Computed values

## Ga1.833Gd0.167O3 in C2/m, random alloy
r2SCAN results
average magnitude of the local Gd spin moment (atomic spheres): 6.79 μB